{"compound": "sulvanite-type Cu3TaTe4", "method": "r2SCAN meta-GGA", "Frohlich coupling (hole)": 0.079, "Frohlich coupling (electron)": 0.12}